CoIr2Rh2 (Immm) was studied in r2SCAN, where its density of states at the Fermi energy equals 1.10 per eV per atom.

Within r2SCAN, Ba4PdSi3 (Pmm2) is found to have a density of states at the Fermi energy of 0.44 per eV per atom.

Within r2SCAN, CuSc2Zn (P4/mmm) is found to have a density of states at the Fermi energy of 0.65 per eV per atom.

BaGe2MgZn (I-4m2) was studied in r2SCAN, where its density of states at the Fermi energy equals 0.16 per eV per atom.

AuSn4Sr2Zn3 (P-4m2) was studied in r2SCAN, where its density of states at the Fermi energy equals 0.27 per eV per atom.

Ag5Mg (P-62m) was studied in r2SCAN, where its density of states at the Fermi energy equals 0.27 per eV per atom.

Within r2SCAN, Ag2In3NiY3 (P-62m) is found to have a density of states at the Fermi energy of 0.59 per eV per atom.

Au2CsPuSb2 (P-3m1) was studied in r²SCAN+rVV10, where its density of states at the Fermi energy equals 0.073 per eV per atom.